First-principles data

compound	functional	remark	κ at room temperature in the Allen-Feldman model [W m-1 K-1]	thermal diffusivity α at room temperature [mm²/s]
amorphous Si62Ge24B14 oxide	r2SCAN+rVV10	a learned potential made the glass; this method failed its lab check; its conductivities tend to be low	0.705	0.419
Hf31Zr3.1O61.3N4.6 glass	r2SCAN+rVV10	a learned potential made the glass; this method failed its lab check; its conductivities tend to be low	0.866	0.340